Computed values

InAlCu4Sc6 (Pmmm, no. 47) by DFT (PBEsol) (remark: doubtful: it relaxed to a cell whose proportions differ from the given one's by over 8%) -> density of states within about 0.4 eV of the Fermi energy 0.815 states/eV per atom, energy relative to the I4/mmm ordering -1.583 meV/atom
LaLuSbBi (Cm) by r2SCAN meta-GGA -> density of states within about 0.4 eV of the Fermi energy 0.127 states/eV per atom, ω_max(Γ) of the simulation cell 137.1 cm⁻¹
Cd2FeO3Cl (P4/nmm) by optB88-vdW -> density of states within about 0.4 eV of the Fermi energy 0.382 states/eV per atom, spin polarization near E_F -64.15 %, largest atomic spin magnetic moment 3.499 μB
orthorhombic NbSrO3 by HISS -> density of states within about 0.4 eV of the Fermi energy 0.238 states/eV per atom
BaMgCu2 (C2/m) by AM05 -> density of states within about 0.4 eV of the Fermi energy 0.534 states/eV per atom
Cd2SnGeAs4 (I-42m) by SCAN+rVV10 -> density of states within about 0.4 eV of the Fermi energy 0.136 states/eV per atom
Ag2Au3Ba3 (P21/m, no. 11) by MS-B86bl -> density of states within about 0.4 eV of the Fermi energy 0.453 states/eV per atom
Mo2VTiN4 (P-6m2, no. 187) by HSE06 hybrid DFT -> density of states within about 0.4 eV of the Fermi energy 0.298 states/eV per atom
ScPd2Zn3 (P6/mmm) by LAK -> density of states within about 0.4 eV of the Fermi energy 0.534 states/eV per atom
MoW5N6 (P3m1, no. 156), +2% (0001) biaxial strain, out-of-plane dimension fixed by WC -> density of states within about 0.4 eV of the Fermi energy 0.711 states/eV per atom
NiSrO3 (Pnma, no. 62) by DFT (PBEsol) -> density of states within about 0.4 eV of the Fermi energy 1.069 states/eV per atom
B2 PdCu (Pm-3m, no. 221) by r2SCAN meta-GGA -> density of states within about 0.4 eV of the Fermi energy 1.065 states/eV per atom
CrNb4ZrC6 (P2/m, no. 10), neutral zirconium-on-niobium antisite (ZrNb) (site 2 of 2), 24 atoms/cell by r2SCAN meta-GGA (remark: not the ground state) -> density of states within about 0.4 eV of the Fermi energy 0.308 states/eV per atom, spin polarization near E_F 11.58 %, net spin magnetic moment per cell 4.634 μB, largest atomic spin magnetic moment 2.381 μB
Ca5SbP2 (I4/mcm, no. 140), neutral antimony-on-calcium antisite (SbCa) (3-fold site), 32 atoms/cell by vdW-DF3-opt2 -> density of states within about 0.4 eV of the Fermi energy 0.278 states/eV per atom
Ti6N2O (P-31m, no. 162), neutral titanium self-interstitial (Ti_i), 27 atoms/cell by r2SCAN meta-GGA -> density of states within about 0.4 eV of the Fermi energy 0.591 states/eV per atom
LiNbCoAl (P-43m) by DFT-LDA -> density of states within about 0.4 eV of the Fermi energy 0.547 states/eV per atom
Zr4AsN2S (P-6m2, no. 187), neutral sulfur self-interstitial (S_i), 32 atoms/cell by DFT (PBEsol) -> density of states within about 0.4 eV of the Fermi energy 0.380 states/eV per atom
ScYAsSe (R3m, no. 160) by DFT-LDA -> density of states within about 0.4 eV of the Fermi energy 0.470 states/eV per atom
AlB2-type YB2 by HSE06 hybrid DFT -> density of states within about 0.4 eV of the Fermi energy 0.242 states/eV per atom
Pd6Sr2BSi (C2/m, no. 12), neutral hydrogen in an interstitial position (H_i), 30 atoms/cell by DFT (PBEsol) -> density of states within about 0.4 eV of the Fermi energy 0.378 states/eV per atom
Au3LaGe (P1, no. 1) by r2SCAN meta-GGA -> density of states within about 0.4 eV of the Fermi energy 0.411 states/eV per atom
RuZrBa2O6 (Fm-3m, no. 225), neutral oxygen vacancy defect (VO), 30 atoms/cell by DFT-LDA -> density of states within about 0.4 eV of the Fermi energy 0.415 states/eV per atom, spin polarization near E_F -38.31 %, net spin magnetic moment per cell 5.438 μB, largest atomic spin magnetic moment 1.722 μB
LaFe5Al7 (C2), Zn substituting for Al (next to 7 Al, 6 Fe and 1 La), 1 in 14 by HSE06 hybrid DFT -> density of states within about 0.4 eV of the Fermi energy 0.285 states/eV per atom, spin polarization near E_F -20.30 %, net spin magnetic moment per cell 24.77 μB, largest atomic spin magnetic moment 2.950 μB
MnNb3Se6 (P6322, no. 182) by HSE06 hybrid DFT -> density of states within about 0.4 eV of the Fermi energy 0.301 states/eV per atom, largest atomic spin magnetic moment 4.298 μB
Mo3TiSe8 (Pmm2, no. 25), neutral selenium vacancy defect (VSe) (site 3 of 4), 48 atoms/cell by rVV10 -> density of states within about 0.4 eV of the Fermi energy 0.432 states/eV per atom
TiAs4 (Cmmm, no. 65) by HSE06+D3(BJ) -> density of states within about 0.4 eV of the Fermi energy 0.299 states/eV per atom
MoSc6As2 (P-62m, no. 189) by HSE06 hybrid DFT -> density of states within about 0.4 eV of the Fermi energy 0.414 states/eV per atom
CrMn (P4/nmm, no. 129), (2,2) superlattice by BEEF-vdW -> density of states within about 0.4 eV of the Fermi energy 1.411 states/eV per atom
NbZr4CN4 (Cm, no. 8), neutral nitrogen self-interstitial (N_i), 30 atoms/cell by r2SCAN meta-GGA -> density of states within about 0.4 eV of the Fermi energy 0.302 states/eV per atom
GaScYLaC (Pmmm, no. 47), ε_biax = +1.6% in the (001) plane by TM -> density of states within about 0.4 eV of the Fermi energy 0.542 states/eV per atom
La2Ir3AgSb4 (P-4m2), In substituting for Ir (4-fold site), 1 in 12 by DFT (PBEsol) -> density of states within about 0.4 eV of the Fermi energy 0.402 states/eV per atom
NiTiHf (Pnma, no. 62) by DFT (PBEsol) (remark: doubtful: the average over energy may be far from the value at the Fermi level itself, and can even change the other way) -> density of states within about 0.4 eV of the Fermi energy 0.986 states/eV per atom